Computed values

Task: estimate the r2SCAN+U result for IrMnAgCl$_6$ in P$\bar{3}$1c, no. 163.
Answer: conduction-band effective mass 2.30 m0